monoclinic hafnium oxide, S_O-Ti_Hf complex
functional: r2SCAN
remark: S_O–Ti_Hf(+6) may not be converged; the host may rearrange around S_O–Ti_Hf(+6)
metastable transition level above valence band (+6/+5): 0.80 eV